[DFT-r2SCAN] BiZnInF6 (P312): electrons per atom (filled shells, In 5s) = 1.9, band centre from the valence band top (filled shells, In 5s) = -0.96 eV, electrons per atom (filled shells, In 5p) = 0.4, band centre from the valence band top (filled shells, In 5p) = -4.01 eV, electrons per atom (filled shells, F 2p) = 5.7, band centre from the valence band top (filled shells, F 2p) = -4.11 eV